compound & symmetry & method & atomic volume [Å^3/atom] \\
\hline
Sc2AlN3 & Immm & LDA & 10.0 \\
Mg5Nb3N8 & R-3m & r2SCAN & 10.4 \\